DFT results

triclinic Np$_{3}$KO$_{9}$ [P1, No. 1], Np-237 Moessbauer spectrometry by DFT-r2SCAN → mean isomer shift δ with respect to NpAl$_{2}$ -51 mm/s